Computed values

| Crystal | Symmetry | Case | Method | Result |
|---|---|---|---|---|
| Ba2Bi2Sn | Immm, No. 71 | - | PET-OMat-S (machine-learned potential) | E_f -0.70 eV per atom |
| carlfriesite (CaO8Te3) | - | - | derived from HSE06, and from the study of self-trapping (r2SCAN, with the carrier's self-interaction removed), with any spin-orbit correction | computed conduction band minimum relative to the small hole polaron level, with any spin-orbit correction to Eg 2.39 eV |
| Pd2In3 | P-3m1 | - | r2SCAN | hyperbolic bandwidth 0.00 eV; C* value in CIELAB colour space 3.4; CIELAB L* 81; a* 0.00; colour coordinate b* 3; minimum plasma energy over polarizations 4.90 eV |
| C22H34Al2N2 | P-1, No. 2 | - | r2SCAN+rVV10 | E_hull 208 meV per atom; E_coh per atom 4.52 eV per atom; mass density 1.15 g/cm3 |
| Pca21 HfO2(100) on I-42m Cu2ZnGeS4(001) | - | - | r2SCAN+rVV10 with HSE06 band edges | valence band offset (HfO2 relative to Cu2ZnGeS4) -3.55 eV; conduction band offset (HfO2 relative to Cu2ZnGeS4) 0.83 eV |
| RuSi2 | Cmce, No. 64 | positive charge carriers (holes) | HSE06+SOC | Seebeck coefficient at 300 K and a carrier concentration of 1e+18 cm⁻³ 284 uV/K; Seebeck coefficient at 300 K and a carrier concentration of 1e+19 cm⁻³ 114 uV/K; Seebeck coefficient at 300 K and a carrier concentration of 1e+20 cm⁻³ 39 uV/K |
| NiO4STl | P2_1/m, No. 11 | - | HSE06 | computed Eg 2.16 eV |
| hexagonal cobalt(II) oxide | - | - | r2SCAN+U | me* (∥ ab) 0.39 m₀; electron mass parallel to the c-axis 0.38 m₀ |